First-principles data

[r2SCAN+SOC] ordered VGe₀.₇₅Sn₀.₂₅ (#160): volume = 18 Å³ per atom
[r2SCAN with spin–orbit coupling] Ba3SnP3 (P21/c), holes (remark: The undoped crystal's own electrons and holes change the coefficient by 10 μV/K or more up to 10¹⁸ per cm³ at 900 K, and the second set's often at heavier doping and lower temperature too. Those values hang on the gap, and on giving electrons and holes the same relaxation time. r2SCAN usually makes a gap too narrow. HSE06 gives these bands a gap of 1.37 eV): maximum power factor per unit relaxation time (PF/τ) at 300 K = 7.8 ×10¹⁰ W/(m K² s), maximum power factor per unit relaxation time (PF/τ) at 600 K = 16 ×10¹⁰ W/(m K² s), maximum power factor per unit relaxation time (PF/τ) at 900 K = 20 ×10¹⁰ W/(m K² s)
[DFT-r2SCAN] MoRh₂Al₈ (#71): plasma frequency ωp = 2.95 eV, rms Fermi velocity ⟨v_F²⟩^(1/2) = 5.87 ×10⁵ m/s, λ × ρ0 = 35.1 ×10⁻¹⁶ Ω m², lowest free-carrier plasma energy = 1.52 eV, largest intraband plasma frequency = 4.34 eV, resistivity–mean free path product along the best axis = 16.9 ×10⁻¹⁶ Ω m²
[r2SCAN+rVV10] Te₂Se (#194): bulk resistivity times mean free path along the axis where the product is largest = 195 ×10⁻¹⁶ Ω m²
[DFT-HSE06] anticotunnite lithia, +1.5% [001] uniaxial strain (remark: doubtful: the differences between the cells may be largely numerical noise or rounding): average electron effective mass = 0.76 m₀
[r2SCAN with HSE06 band edges] Mg₂HgS₃ (#43), Fe incorporated on the Mg sublattice, position 8a, x/a = 0, y/b = 0, z/c = 0: no. of unpaired electrons for defect charge +1 = 5, no. of unpaired electrons for defect charge 0 = 4
[r2SCAN+rVV10] Bi₂Ge₃Te₆ (#166): magnetization M = 0.0 Bohr magnetons per atom
[r2SCAN+rVV10] Ba₂Rh₃ (#164): plasma frequency ωp = 2.69 eV, rms Fermi velocity ⟨v_F²⟩^(1/2) = 2.28 ×10⁵ m/s, λ × ρ0 = 21.6 ×10⁻¹⁶ Ω m², lowest free-carrier plasma energy = 1.30 eV, largest intraband plasma frequency = 3.16 eV, resistivity–mean free path product along the best axis = 15.5 ×10⁻¹⁶ Ω m²
[r2SCAN+rVV10 with HSE06 band edges] cubic ScN(100) with a tetragonal Ni₃P(100) overlayer (remark: this method failed a lab check: a barrier's change between two metals on one substrate): barrier height ΦBn = 0.16 eV, barrier height ΦBp = 0.76 eV
[r2SCAN+rVV10] KMg₅Pt₂(001) surface (#71): specific surface energy = 0.7 J m⁻²
[r2SCAN+rVV10] ordered InTe₀.₅S₂.₅ (#1): shortest Te–S distance = 2.35 angstrom, shortest In–S distance = 2.41 angstrom
[DFT-r2SCAN] Ba₃GaWN₅ (#4), spin-unpolarized: theoretical density = 6.56 g/cc, E_coh per atom = 5.05 eV/atom
[r2SCAN+rVV10] K₆OSe₂ (#164): basal-plane hole effective mass = 10 m₀, effective mass of holes in the c direction = 7.8 m₀
[r2SCAN+rVV10] UIBr₂ (#63): Js = 0.27 T
[r2SCAN+rVV10] AgCdInS₃ (#8): single-axis rms displacement u_rms (Ag, 298 K) = 0.203 angstrom, single-axis rms displacement u_rms (Cd, 298 K) = 0.152 angstrom, single-axis rms displacement u_rms (In, 298 K) = 0.131 angstrom, single-axis rms displacement u_rms (S, 298 K) = 0.140 angstrom
[DFT-r2SCAN] Pd6ZnIn5 (Immm) (remark: metallic, and in good metals electrons carry most of the heat): Pugh's ratio B/G = 3.89, vl = 4.16 km s⁻¹, shear wave velocity = 1.82 km s⁻¹, mean acoustic wave velocity = 2.06 km s⁻¹, θ_Debye = 239 K, theoretical minimum κL = 0.66 W/(m K)